{"compound": "SP2O6F2", "space_group": "P-3, trigonal", "method": "HSE06+BSE", "binding energy of the lowest Q = 0 exciton [eV]": 1.015, "lowest optically allowed excitonic transition energy [eV]": 3.810, "RI at 589 nm (incl. excitons)": 2.021}
{"compound": "LiEuNiF6", "space_group": "P-31c, trigonal", "method": "r2SCAN+U shifted to the HSE06 gap", "direct-transition absorption onset at α = 1 × 10⁴ cm⁻¹ [eV]": 3.41, "calculated absorption threshold measured from the band-gap energy [eV]": 0.02, "direct-transition absorption onset at α = 10 × 10⁴ cm⁻¹ [eV]": 3.73, "direct contribution to the absorption coefficient at 589 nm [per μm]": 0.00, "ideal solar cell efficiency for a 0.5 μm thick absorber with direct absorption only [%]": 1.3}
{"compound": "Na2PdF4", "space_group": "P21/c, monoclinic", "system": "at 300 K", "method": "r2SCAN meta-GGA", "frequency ω at which the normalized cumulative κL reaches 50% [cm^-1]": 43, "frequency ω at which the normalized cumulative κL reaches 90% [cm^-1]": 145}
{"compound": "YI3", "space_group": "R-3", "system": "(10-17) surface, ending in I over I and Y", "method": "r2SCAN+rVV10", "surface energy σ [J/m²]": 0.20}
{"compound": "Ba2YSbO6", "space_group": "Fm-3m, cubic", "system": "on the lattice of Ba2ScSbO6", "method": "DFT-LDA", "remark": "without LO-TO splitting", "highest-frequency Γ mode without LO–TO splitting [cm^-1]": 853}
{"compound": "GaAlSb2", "space_group": "P-4m2, tetragonal", "method": "r2SCAN meta-GGA", "square root of the 1D mean-square displacement of Al at 0 K [pm]": 5.4, "square root of the 1D mean-square displacement of Al at room temperature [pm]": 10.4, "square root of the 1D mean-square displacement of Ga at 0 K [pm]": 4.5, "square root of the 1D mean-square displacement of Ga at room temperature [pm]": 10.5, "square root of the 1D mean-square displacement of Sb at 0 K [pm]": 3.9, "square root of the 1D mean-square displacement of Sb at room temperature [pm]": 9.7}
{"compound": "Cs6ScS4", "space_group": "P63mc, hexagonal", "method": "r2SCAN+rVV10", "atomic volume [Å³/atom]": 39.2}
{"compound": "amorphous As26Te28Se46 (at.%)", "method": "r2SCAN+rVV10", "remark": "a learned potential made the glass; this method failed its lab check; its conductivities tend to be low", "Allen-Feldman thermal conductivity at room temperature [W/(m K)]": 0.141, "300 K thermal diffusivity [mm²/s]": 0.111}
{"compound": "Cs3NaMo2S8", "space_group": "P-3m1, trigonal", "method": "HSE06 hybrid DFT", "calculated minimum vertical gap between the valence and conduction bands [eV]": 2.50, "calculated Eg^SOC [eV]": 2.45}
{"compound": "C6H12Ga4O18P6", "space_group": "P-1", "system": "(010) surface, ending in Ga over O, from the bulk band edges", "method": "r2SCAN+rVV10", "surface ionization potential (IP) [eV]": 7.84}
{"compound": "VPt8Ga2", "space_group": "C2/m", "method": "r2SCAN meta-GGA", "electric field gradient Vzz at V [×10²¹ V/m²]": -1.87, "asymmetry parameter of the electric field gradient at V": 0.20, "absolute value of eQV_zz/h at the vanadium nucleus [MHz]": 2.35, "frequency of the uppermost V NQR line [MHz]": 0.501, "electric field gradient Vzz at Ga [×10²¹ V/m²]": -4.52, "asymmetry parameter of the electric field gradient at Ga": 0.53}
{"compound": "Tb2O2S", "space_group": "P-3m1, trigonal", "system": "holes", "method": "r2SCAN + spin-orbit coupling", "S (600 K, doping 1e+18 cm⁻³) [μV K⁻¹]": 675, "S (600 K, doping 1e+19 cm⁻³) [μV K⁻¹]": 477, "S (600 K, doping 1e+20 cm⁻³) [μV K⁻¹]": 284, "S (600 K, doping 1e+21 cm⁻³) [μV K⁻¹]": 114}
{"compound": "HfZrNi2Pd2In2", "space_group": "P-4m2, tetragonal", "method": "r2SCAN meta-GGA", "electric field gradient Vzz at Pd [×10²¹ V/m²]": -0.25, "asymmetry parameter of the electric field gradient at Pd": 0.78, "absolute value of eQV_zz/h at the palladium nucleus [MHz]": 3.96, "frequency of the uppermost Pd NQR line [MHz]": 1.09}
{"compound": "Ag2Al2Te3Se", "space_group": "C2, monoclinic", "system": "v_Te center, site 2a at 0 0.71 0", "method": "r2SCAN+rVV10 with HSE06 band edges", "ZPL (h⁺ capture at q = -1) [eV]": 1.32, "dFC (hole capture, initial charge state -1) [eV]": 0.17, "average phonon energy ⟨ħω⟩ for hole trapping at a defect of charge -1 [meV]": 23, "S (Huang–Rhys, lower bound) for h⁺ capture at q = -1": 7.7, "classical activation energy for non-radiative capture of a hole by the defect with charge -1 [eV]": 1.87, "luminescence peak if a centre of charge -1 captures a hole radiatively [eV]": 1.14}
{"compound": "Li2TaNbO6", "space_group": "P4mm, tetragonal", "method": "r2SCAN meta-GGA", "remark": "signs depend on the cell's orientation", "d33 coefficient for second-harmonic generation [pm/V]": -8.24, "d31 coefficient for second-harmonic generation [pm/V]": -8.02}
{"compound": "DyY3V4O16", "space_group": "C222, orthorhombic", "method": "r2SCAN meta-GGA", "electron effective mass along a [m_0]": 1.0, "me*[001] [m_0]": 1.4, "electron effective mass along the b axis [m_0]": 1.4}